tetragonal Cu1 Ga2 Zr1 (P4/mmm) by r2SCAN => number of 4p electrons per gallium atom in filled states 2.2, Ga 4p-band center vs. E$_F$ (occupied states) -3.30 eV
Ni3Rh2 (Immm) by r2SCAN => ħω_p 6.03 eV, r.m.s. Fermi speed 4.22 ×10⁵ m/s, product of electrical resistivity ρ and carrier mean free path λ 6.75 ×10⁻¹⁶ Ω m², ħω_p,min 4.97 eV, largest principal plasma frequency 6.97 eV, figure of merit ρλ along the optimal transport axis 5.15 ×10⁻¹⁶ Ω m²
orthorhombic diphosphorus trisulfide (Pnma) by CAM-B3LYP => calculated minimum direct energy gap 3.931 eV, median photon energy hν for optical transitions 6.623 eV
trigonal Cd1 Cl2 Eu1 H2 O2 (P3m1) by r2SCAN => colour parameter L* 39, CIELAB a* 1, color parameter b* 14, chroma C* 14
LaTiSiO5 (C2/c) by r2SCAN+U => mean Bader atomic volume of lanthanum 18.0 Å^3, mean Bader atomic volume of titanium 8.3 Å^3, mean Bader atomic volume of silicon 2.8 Å^3, mean Bader atomic volume of oxygen 14.1 Å^3
orthorhombic Al1 In1 O5 Sr2 (Cmc2$_1$) by r2SCAN => gravimetric heat capacity at constant volume (298 K) 0.449 J/(g K)
YSc5Ru4 (P4/mmm) by r2SCAN (remark: metallic, and in good metals electrons carry most of the heat) => Pugh's ratio B/G 2.28, longitudinal speed of sound 5.05 km/s, transverse sound velocity 2.66 km/s, mean sound velocity v$_m$ 2.97 km/s, Debye temperature θ$_D$ 333 K, lower limit of lattice thermal conductivity 0.82 W/(m·K)
HfNiSi (Pnma) by PET-OMAD-S (machine-learned potential) => bulk modulus 170 GPa
BaRu3Ge6 (Cmcm) by r2SCAN => real part of the relative permittivity at 633 nm 11, imaginary dielectric function ε$_2$(633 nm) 14
orthorhombic Mo1 Nb1 Pt1 Ru1 (Ama2) by PBEsol (remark: without LO-TO splitting) => highest Γ-point phonon frequency 340 cm-1
hexagonal Ba1 Li1 P1 (P6$_3$/mmc), T/K = 300 by r2SCAN+rVV10 => cubic force at classical thermal amplitudes (% of harmonic) 17, four-phonon percentage of the total scattering rate of heat-carrying phonons 8, coherence contribution to lattice thermal conductivity in percent 2
Zr$_2$InN(0001)/rhombohedral Ga$_2$O$_3$(0001) by r2SCAN+rVV10 (remark: this method failed a lab check: work of separation) => work of separation W$_{sep}$ 2.30 J/m2
tetragonal F5 O1 Rb2 Tl1 Zr1 (I4mm) by r2SCAN => nearest-neighbour bond length d(Zr–O) 1.89 Å, nearest-neighbour bond length d(Zr–F) 2.06 Å, nearest-neighbour bond length d(Tl–O) 2.53 Å, nearest-neighbour bond length d(Rb–F) 3.14 Å
TiSn3C4 (P3m1) by PBEsol => heat of formation 0.57 eV per atom
monoclinic Fe1 Sc2 Sn2 (C2/m) by r2SCAN => total DOS at the Fermi energy calculated with SOC 0.49 per eV per atom
orthorhombic Al1 C1 Zr3 (Cmcm), sodium replacing zirconium (15-fold site), 1/18 substitution by PBEsol => substitution energy 3.26 eV